KRbS (Pnma)
functional: r²SCAN+rVV10
cell volume: 379.8 Å³
number of formula units Z: 4
volume per atom: 31.65 Å³

GeO₈Si₃ (Cmmm)
functional: TM
cell volume: 197.9 Å³
number of formula units Z: 2

RbSb (P2₁2₁2₁)
functional: r²SCAN+rVV10
cell volume (Z = 8): 669.6 Å³

Na2MnTiS4 (P2/m)
functional: r²SCAN
cell volume (Z = 1): 150.2 Å³

AgAl₂Sc₃ (P4/mmm)
functional: r²SCAN+rVV10
cell volume: 116.3 Å³
number of atoms in the cell: 6

MgSe₂Sn (Pm)
functional: SevenNet-l3i5 (machine-learned potential)
cell volume (4 atoms): 119.2 Å³

Mo₃S₇SnTe (P3m1)
functional: r²SCAN+D3(BJ)
cell volume (Z = 1): 237.9 Å³
volume per atom: 19.82 Å³

Al5P3As2 (R3m)
functional: LDA
cell volume (hexagonal axes): 627.1 Å³
number of atoms in the cell: 30
volume per atom: 20.90 Å³

MgS₄Se₂Zn₅ (P3m1)
functional: GGA-PBEsol
cell volume: 249.0 Å³
number of atoms in the cell: 12
volume per atom: 20.75 Å³

BaO₄PbTi (I4mm)
functional: GGA-PBEsol
cell volume: 205.0 Å³
number of formula units Z: 2

AsGeInSi (I2₁2₁2₁)
functional: r²SCAN
cell volume (16 atoms): 392.5 Å³

Br₂Cu₂ITl (Cmcm)
functional: r²SCAN
cell volume (24 atoms): 691.7 Å³

GeO₂Sn (Cmc2₁)
functional: rVV10
cell volume: 273.1 Å³
number of formula units Z: 4

Ni6Al (R-3)
functional: r²SCAN
cell volume (hexagonal axes): 228.8 Å³
number of atoms in the cell: 21
volume per atom: 10.89 Å³

WMoO6 (P4/nmm)
functional: GGA-PBEsol
cell volume: 223.2 Å³
number of formula units Z: 2

S₅SbSe (P1)
functional: r²SCAN+rVV10
cell volume (14 atoms): 396.2 Å³
volume per atom: 28.30 Å³

AuCa₃Pd (P2₁/c)
functional: r²SCAN
cell volume (20 atoms): 544.4 Å³

scandium mononitride (Fm3̄m)
functional: GGA-PBE
cell volume: 92.02 Å³
number of formula units Z: 4

CrFe₂Ru (I4̄m2)
functional: GGA-PBEsol
remark: doubtful
cell volume: 91.25 Å³
number of formula units Z: 2

Co₂HfPdSi₄ (Pm)
functional: r²SCAN
cell volume (Z = 1): 108.8 Å³
volume per atom: 13.60 Å³

Pt₃Sb₄Zr₃ (I4̄3d)
functional: r²SCAN
cell volume: 842.8 Å³
number of formula units Z: 4

Ir3Ni2PtCu3 (P31m)
functional: GGA-PBE
cell volume (Z = 1): 119.2 Å³

TaMoSi3C5 (P3m1)
functional: r²SCAN
cell volume (Z = 1): 115.9 Å³

Ca₂F₂Se (I4/mmm)
functional: GGA-PBEsol
cell volume: 171.8 Å³
number of formula units Z: 2

Co₂Ge₃Zr₃ (Cmcm)
functional: r²SCAN
cell volume: 525.4 Å³
number of formula units Z: 4
volume per atom: 16.42 Å³

NbRuSi (P-6m2)
functional: rMS-RPBEl
cell volume: 44.25 Å³
number of atoms in the cell: 3

LaY3Se6 (Fdd2)
functional: r²SCAN
cell volume: 2434 Å³
number of formula units Z: 8

Al₂STe₂ (Imm2)
functional: r²SCAN
cell volume: 296.1 Å³
number of formula units Z: 2

FeV (Imma)
functional: SevenNet-0 (machine-learned potential)
cell volume: 94.24 Å³
number of formula units Z: 4

AuSbSn (F4̄3m)
functional: HSE
cell volume: 311.4 Å³
number of atoms in the cell: 12

Pb₂S₃Sn (Immm)
functional: r²SCAN
cell volume (12 atoms): 311.7 Å³

lanthanum scandate (P3m1)
functional: GGA-PBE
cell volume: 70.68 Å³
number of atoms in the cell: 5
volume per atom: 14.14 Å³